{"formula": "AlB2-type chromium diboride (CrB2)", "experimental value": "Sommerfeld coefficient = 13.59 mJ/(mol K²)", "xc": "PBEsol+DMFT", "electronic heat capacity coefficient γ [mJ/(mol K²)]": 18.393}
{"formula": "δ-TaNi3", "xc": "PBEsol+DMFT", "electronic heat capacity coefficient γ [mJ/(mol K²)]": 6.600}
{"formula": "NiAg2CuSn4", "sg": "C2/m", "xc": "PBEsol+DMFT", "electronic heat capacity coefficient γ [mJ/(mol K²)]": 7.080}
{"formula": "NbVGe2Sb2", "sg": "P4mm", "xc": "PBEsol+DMFT", "electronic heat capacity coefficient γ [mJ/(mol K²)]": 5.628}